With DFT-PBEsol, we obtain for CGe2Si4Sn in Pm a unit cell volume of 154.3 Å³, a number of formula units Z of 1 and a volume per atom of 19.29 Å³.
With DFT-r2SCAN, we obtain for CuW in Fd-3m a unit cell volume of 228.2 Å³ and a number of atoms in the cell of 16.